DFT results

| Crystal | Space group | System | Functional | Remark | Result |
|---|---|---|---|---|---|
| delafossite ScCuO2 | R-3m | - | r2SCAN meta-GGA | doubtful: two programs disagree under PBEsol | orientation-averaged linear thermal expansion coefficient α_L(300 K) 3.408 ppm/K |
| NiInSe2 | No. 9 | - | r2SCAN meta-GGA | - | average volume of nickel atoms by Bader partitioning 15.1 Å3; average volume of indium atoms by Bader partitioning 21.8 Å3; average volume of selenium atoms by Bader partitioning 29.5 Å3 |
| Sr3CaGe4 | Cm | - | DFT (PBEsol) | - | longitudinal sound speed in the polycrystalline material 4.283 km/s; polycrystalline shear wave velocity 2.569 km/s; θ_D from elastic constants 282.1 K |
| tungsten diselenide | No. 187 | conduction electrons | HSE06 + spin-orbit coupling | - | Seebeck coefficient at 600 K and a carrier concentration of 1e+18 cm⁻³ -628 μV K⁻¹; Seebeck coefficient at 600 K and a carrier concentration of 1e+19 cm⁻³ -431 μV K⁻¹; Seebeck coefficient at 600 K and a carrier concentration of 1e+20 cm⁻³ -248 μV K⁻¹; Seebeck coefficient at 600 K and a carrier concentration of 1e+21 cm⁻³ -122 μV K⁻¹ |
| YAuSb | No. 194 | - | r2SCAN meta-GGA | - | V/N 25 A^3/atom |
| ScPd7As2 | No. 139 | - | r2SCAN meta-GGA | - | elastic shear modulus 44.7 GPa; elastic modulus (E) 122 GPa; ν 0.37; density 9.57 g/cm³; bulk modulus B 154 GPa; Ranganathan–Ostoja-Starzewski anisotropy index 0.38 |
| VPd6Al | No. 123 | (111) surface plane | DFT (PBEsol) | - | surface formation energy 2.0 J/m2 |
| ZrTiTe4 | No. 12 | - | r²SCAN+rVV10 | - | computed E_g^SOC 0.00 eV |
| Hf12In3Al | P4/mmm | - | r2SCAN meta-GGA | - | 3p orbital population per Al atom (occupied states) 2.4; DOS-weighted average of E − E_F over occupied Al 3p states -2.64 eV |
| CrPSe2S2 | C2/m | - | r²SCAN+rVV10 | - | single-layer total magnetization 3 μB per formula unit; layer thickness between outermost atomic planes 4.01 Å; layer-to-layer distance in the crystal 6.44 Å; minimum interlayer atom–atom distance 3.65 Å |
| BaIr2Zn3 | Cmcm | - | r2SCAN meta-GGA | - | Re(ε) at 633 nm -3.6; imaginary permittivity ε″ at 633 nm 14 |
| Mn4Ge7 | P-4c2 | - | HSE06 hybrid DFT | - | computed energy band gap 0.0 eV |
| Li2HfTiRh2Sn2 | No. 115 | - | r2SCAN meta-GGA | - | m_h (∥ ab) 0.89 m_e; hole mass parallel to the c-axis 1.1 m_e |
| K2HgSiSe4 | I-42m | - | TPSS | - | hole effective mass m_h* harmonically averaged over directions 1.172 m_e |
| cubic potassium hexafluoroantimonate | - | fluorine-site vacancy | r²SCAN with HSE06 band edges | By its imaginary polar vibration the perfect crystal would distort at 0 K, and these numbers are for the undistorted form | zero-phonon line for hole capture in charge state 0 4.57 eV; Franck–Condon relaxation energy on hole trapping by the 0 charge state 2.42 eV; ⟨ħω⟩ (h⁺ capture, initial q = 0) 41 meV; classical activation barrier to radiationless hole capture at a centre of charge 0 0.48 eV; luminescence band maximum for radiative capture of a hole by the defect with charge 0 2.15 eV; full width at half maximum of the emission band at 300 K for hole capture at charge 0 0.91 eV |
| GaGeAsS | No. 156 | at 300 K | r²SCAN+rVV10 | - | phonon thermal conductivity along the a axis 29 W/m·K; lattice contribution to the b-axis thermal conductivity 29 W/m·K; κ_ph ∥ c 2.5 W/m·K |